Calculated properties

formula & symmetry & method & result \\
\hline
monoclinic Rb$_{5}$Li$_{6}$B$_{11}$O$_{22}$ & C2, No. 5 & DFT (r2SCAN) & cell volume (88 atoms) 1091 Å³ \\
monoclinic Ba$_{2}$Pt$_{2}$Ga$_{2}$SnPbGe$_{2}$ & C2, No. 5 & HSE12s & cell volume 476.9 Å³; number of atoms in the cell 20 \\
TaS2 & R-3m & PBE+D3(BJ) & cell volume (hexagonal axes, 9 atoms) 171.1 Å³; volume per atom 19.01 Å³ \\
tetragonal CoFe$_{7}$N$_{2}$ & P4/mmm, No. 123 & DFT-PBE & cell volume (10 atoms) 107.6 Å³; volume per atom 10.76 Å³ \\
rhombohedral Ra$_{2}$BaTeO$_{6}$ & R-3, No. 148 & DFT (r2SCAN) & cell volume (hexagonal axes, Z = 3) 528.9 Å³ \\
trigonal SrCd$_{2}$N$_{2}$ & P-3m1, No. 164 & PET-OMAD-S (machine-learned potential) & cell volume 80.76 Å³; number of formula units Z 1 \\
tetragonal ScZrGe$_{2}$As$_{2}$ & P4mm, No. 99 & hybrid DFT (HSE06) & cell volume (6 atoms) 113.7 Å³ \\
BiScO3 & P3m1 & DFT (LDA) & cell volume 63.79 Å³; number of atoms in the cell 5 \\